Simulation summary

Formula & Symmetry & Theory & Result \\
\hline
AgCoZnGa & F-43m & hybrid DFT (HSE06) & unit-cell volume 236.4 Å³; number of formula units Z 4 \\
NaAuSe & P4/nmm & DFT-PBEsol & unit-cell volume (Z = 2) 136.9 Å³ \\
Zr$_{2}$N$_{2}$O & I4/mmm & hybrid DFT (HSE06) & unit-cell volume 176.1 Å³; number of atoms in the cell 10 \\
ordered Sn$_{0.25}$Si$_{0.25}$Ge$_{0.5}$ & C2/m & DFT (r2SCAN) & unit-cell volume (16 atoms) 397.3 Å³ \\
Cs$_{3}$MnO$_{3}$ & P-1 & r2SCAN+U & unit-cell volume (14 atoms) 331.8 Å³ \\
Al$_{4}$BNP$_{4}$ & R3m & DFT (r2SCAN) & unit-cell volume (hexagonal axes, 30 atoms) 497.1 Å³; volume per atom 16.57 Å³ \\
Hf$_{3}$Ta$_{5}$Si$_{8}$ & Pm & WC & unit-cell volume (16 atoms) 251.6 Å³ \\
NaSc2S3 & P6_3/mmc & DFT (r2SCAN) & unit-cell volume 232.3 Å³; number of atoms in the cell 12 \\